Calculated properties

DFT (r2SCAN) gives Pd3Si in I-4 a colour CIELAB (L*) of 78, a colour CIELAB (a*) of 1, a colour CIELAB (b*) of 5 and a colour CIELAB (C*) of 5.